Computed values

BaGe0.25Sn0.75O3/SrZrO3 heterojunction, pseudomorphic on SrZrO3(001); a dielectric-dependent hybrid + spin-orbit coupling (remark: this method failed a lab check: barrier for electrons); electron barrier from the first layer into the second 3.328 eV
Ca2TaMoO6 (C2/m); r2SCAN+U; electron mass (normal to the bc plane) 0.65 m_e; electron mass (along b) 1.1 m_e; electron mass (along c) 1.1 m_e
ordered ZnS0.25Se0.75 (P3m1); HSE03; calculated band gap 2.4 eV
magnesium orthogermanate (P-3m1); rigid-ion Morse (force field); lowest optical phonon at the zone centre (negative if imaginary) 48.14 cm⁻¹
MoBO3 (R-3c), temperature: 300, mass of: Mo, mass: 27.0; Boltzmann equation in r2SCAN+U, with Mo's mass set to 27 (remark: without scattering by spins); lattice thermal conductivity along b at 300 K by the Boltzmann equation in r2SCAN+U, with one element's mass changed 48.91 W/(m K); lattice thermal conductivity along c at 300 K by the Boltzmann equation in r2SCAN+U, with one element's mass changed 51.64 W/(m K)
In0.5Al0.125Ga0.375As/Al0.0625Ga0.9375As0.1875Sb0.8125 heterojunction, pseudomorphic on In0.375Al0.625As(001); HSE06 + spin-orbit coupling; electron barrier from the first layer into the second 0.634 eV; hole barrier from the first layer into the second -0.781 eV; calculated first layer's gap 0.874 eV; calculated second layer's gap 0.726 eV
strontium digermanide (P-3m1); r²SCAN; electrons per atom (filled shells, Ge 4s) 1.5; band centre from the Fermi level (filled shells, Ge 4s) -9.11 eV; electrons per atom (filled shells, Ge 4p) 3.1; band centre from the Fermi level (filled shells, Ge 4p) -3.45 eV
kotulskite (palladium monotelluride), +1% biaxial strain in the (0001) plane; N12; lowest optical phonon at the zone centre (negative if imaginary) 69.76 cm⁻¹
Cs4NpCl7 (C2/m); r2SCAN+rVV10; electron density of states mass 18 m_e; effective density of conduction states at 300 K 1.9e+21 per cm³; distance to the next conduction band of its spin 0.06 eV; hole density of states mass 15 m_e; effective density of valence states at 300 K 1.4e+21 per cm³; distance to the next valence band of its spin 0.15 eV
beta-titanium tribromide, at 600 K; r2SCAN+U+rVV10; frequency below which heat is carried in 100 nm grains (50%) 65 cm-1; frequency below which heat is carried in 100 nm grains (90%) 228 cm-1
AgAlTeS(11-1) (Cc), S-terminated, with Al beneath, from the bulk band edges; r2SCAN+rVV10; surface ionization energy 5.7 eV
Al3As2Sb (P3m1), +1% biaxial strain in the (0001) plane; r²SCAN; lowest optical phonon at the zone centre (negative if imaginary) 57.94 cm⁻¹; mean lattice thermal conductivity at 300 K 45.06 W/(m K); lattice thermal conductivity across the c axis at 300 K 51.03 W/(m K); lattice thermal conductivity along the c axis at 300 K 33.12 W/(m K); mean lattice thermal conductivity at 300 K with a single isotope of each element 45.90 W/(m K)